- Li₄RbCsI₆ (C2/m): PET-MAD-S 1.6 (machine-learned potential) lowest Γ-point phonon frequency excluding acoustic modes (imaginary reported as negative) -70.31 cm-1
- MnP-type NiSi, under biaxial strain of +1% in the (100) plane: PET-OMAD-S (machine-learned potential) lowest Γ-point phonon frequency excluding acoustic modes (imaginary reported as negative) 145.6 cm-1
- InGaBi2S2 (Cm), +1.12% shear strain between [001] and [010]: HSE06+D3(BJ) lowest Γ-point phonon frequency excluding acoustic modes (imaginary reported as negative) 48.00 cm-1
- ZrPbN₂ (R-3m): DFT (LDA) lowest Γ-point phonon frequency excluding acoustic modes (imaginary reported as negative) 45.64 cm-1
- NiCu₃Ru₄P₄ (P-43m): DFT (r2SCAN) lowest Γ-point phonon frequency excluding acoustic modes (imaginary reported as negative) 105.7 cm-1
- PtLa₂CaSr (P4/mmm): hybrid DFT (HSE06) lowest Γ-point phonon frequency excluding acoustic modes (imaginary reported as negative) 45.65 cm-1
- Al₂Cu₂Te₃S (C2), same cell size and shape as Cu₂Ga₂Te₃S: DFT (PBEsol) lowest Γ-point phonon frequency excluding acoustic modes (imaginary reported as negative) 60.96 cm-1
- Co₆Ti₄ScLu (I4/mmm): DFT (PBEsol) lowest Γ-point phonon frequency excluding acoustic modes (imaginary reported as negative) 80.64 cm-1
- SbGa₂Al₃As₆ (P3m1): GFN1-xTB (tight binding) lowest Γ-point phonon frequency excluding acoustic modes (imaginary reported as negative) -39.93 cm-1
- PdSi (P4/nmm): DFT (PBEsol) lowest Γ-point phonon frequency excluding acoustic modes (imaginary reported as negative) 135.8 cm-1
- Ni₄N (Pm-3m): SevenNet-l3i5 (machine-learned potential) lowest Γ-point phonon frequency excluding acoustic modes (imaginary reported as negative) -82.53 cm-1
- InGa2Al3P6 (P3m1): DFT (PBEsol) lowest Γ-point phonon frequency excluding acoustic modes (imaginary reported as negative) 41.99 cm-1